First-principles data

wurtzite magnesium telluride; PBEsol+D3(BJ); total energy per atom referenced to the zinc-blende (B3) structure: 1.12 meV atom⁻¹
trigonal ordered Si₀.₅Ge₀.₅ (#164); MS2; total energy per atom referenced to the zinc-blende (B3) structure: -8.85 meV atom⁻¹